Simulation summary

| Formula | Space group | Case | Method | Phonon contribution to the electrical resistivity at 300 K [μΩ-cm] | Electron mean free path λ at 300 K (r2SCAN, with any SOC correction) [nm] |
|---|---|---|---|---|---|
| ScTi₄C₄O | I4/mmm, tetragonal | spin-orbit: if heavy | phonons alone in r²SCAN, at 300 K | 15.11 | 14.6 |